Computed values

| Formula | Symmetry | Theory | Remark | Adsorption energy of H by RPBE [eV] |
|---|---|---|---|---|
| tetragonal Pt-Cd compound Pt2Cd(116) surface | I41/amd | RPBE | - | -0.43 |
| rhombohedral W6TeBr3Cl7(01-12) surface | R32 | RPBE | relaxed again to an a axis 16% longer than its try's | 0.00 |